Task: estimate the rev-vdW-DF2 result for SrGa2P2 (space group R-3m, no. 166).
Answer: total spin moment 0.00 μB/formula unit

Q: What does r²SCAN+rVV10 give for Sc4InS6 (space group Cmcm)?
A: The magnetic moment is 0.00 μB/formula unit.

Q: What does PBE+U give for V2Al4O9 (space group Pbam)?
A: The magnetic moment is 0.00 μB per formula unit.

Task: estimate the r²SCAN result for ScMgAl2 (space group Fm-3m, no. 225).
Answer: total magnetic moment 0.00 μB per formula unit

Task: estimate the r²SCAN result for BeCo2O4 (space group Fd-3m).
Answer: total magnetic moment per formula unit 0.00 μB

Task: estimate the r²SCAN result for Ag2GeTeSe2 (space group Imm2, no. 44).
Answer: magnetic moment 0.00 μB per formula unit

Q: What does r²SCAN give for Sm6Ni16AlSi6 (space group Fm-3m, no. 225) (remark: 4f moments left out; the magnetic order is undecided)?
A: The net moment per formula unit is 3.05 μB.

Q: What does r²SCAN give for Y3Cu9Al2 (space group Immm, no. 71)?
A: The total magnetic moment per formula unit is 0.00 μB.

Task: estimate the r²SCAN result for dhcp FeH.
Answer: net magnetic moment per formula unit 2.57 μB

Task: estimate the GAM result for Mn2CrSnS6 (space group R3, no. 146) (remark: another spin order may be lower).
Answer: net moment 12.0 μB/formula unit

Q: What does r²SCAN give for RuFe (space group Pm-3m, no. 221) (remark: other calculations of this phase find no net moment)?
A: The magnetic moment is 3.95 μB per formula unit.

Q: What does r²SCAN give for K3Na2RhF9 (space group C2/m, no. 12)?
A: The net moment is 0.00 μB/formula unit.

Q: What does PBE give for L11 CoPt?
A: The net magnetic moment is 2.2 μB/formula unit.

Q: What does r²SCAN+rVV10 give for Bi3MnSe6 (space group R3, no. 146)?
A: The net moment per formula unit is 4.0 μB.

Q: What does r²SCAN give for Sc5CuIn4 (space group P4/mmm)?
A: The magnetic moment is 0.5 μB/formula unit.

Q: What does r²SCANh give for NbO2 (space group I41/amd)?
A: The total magnetic moment is 0.00 μB per formula unit.

Q: What does PBEsol give for FeCoPt4Ni2 (space group I4/mmm) (remark: another spin order may be lower)?
A: The magnetic moment per formula unit is 7.19 μB.

Task: estimate the r²SCAN result for SrOs3RhB4 (space group P2, no. 3).
Answer: net moment 0.00 μB per formula unit

Q: What does PBE give for Fe2CuBe3 (space group P6_3/mmc, no. 194)?
A: The total magnetic moment is 4.10 μB/formula unit.

Q: What does PBEsol give for BiFeO3 (space group R3m) (remark: other calculations of this phase find no net moment)?
A: The magnetic moment per formula unit is 3.03 μB.

Q: What does PBE give for TmAuSi (space group P6_3/mmc, no. 194) (remark: 4f moments left out)?
A: The net moment is 0.00 μB per formula unit.

Q: What does r²SCAN+U give for Cs2CuPdO4 (space group Amm2)?
A: The total magnetic moment per formula unit is 1.00 μB.

Q: What does r²SCAN+rVV10 give for LiAuSe2 (space group C2/m)?
A: The net moment is 0.00 μB per formula unit.

Task: estimate the r²SCAN result for B2P2O7F2 (space group C2, no. 5).
Answer: net moment 0.00 μB per formula unit

Q: What does r²SCAN+rVV10 give for Na2SeO4 (space group Fddd, no. 70)?
A: The total spin moment is 0.00 μB per formula unit.

Q: What does r²SCAN give for NaGaC (space group P4/nmm)?
A: The total spin moment is 0.00 μB per formula unit.

Q: What does r²SCAN give for Y3Sc4Ni2 (space group P-62m, no. 189) (remark: the magnetic order is undecided)?
A: The total magnetic moment per formula unit is 0.91 μB.

Task: estimate the LDA result for RuWO5 (space group I4mm, no. 107).
Answer: total magnetic moment per formula unit 0.00 μB

Q: What does r²SCAN give for Ba2ZnTcO6 (space group Fm-3m, no. 225)?
A: The net magnetic moment is 1.0 μB per formula unit.

Q: What does r²SCAN+U give for CuTi2O5 (space group Cc, no. 9)?
A: The net moment per formula unit is 0.00 μB.

Q: What does r²SCAN+rVV10 give for Mg3GeTe4 (space group R-3m)?
A: The total spin moment per formula unit is 0.00 μB.

Task: estimate the PBEsol+U result for FeBi2SnO6 (space group P21/c) (remark: other calculations of this phase find no net moment).
Answer: magnetic moment per formula unit 4.0 μB